Computed values

| Compound | Space group | Theory | Average TD-DFT excitation energy of the F-center absorption band [eV] | F-centre excitation energy (lowest band component, TD-DFT) [eV] | Energy splitting ΔE of the F center's optical absorption band in TDDFT [eV] |
|---|---|---|---|---|---|
| LiF | Pnma | TDDFT on the F centre (PBE0, in an embedded cluster) | 4.05 | 3.71 | 0.58 |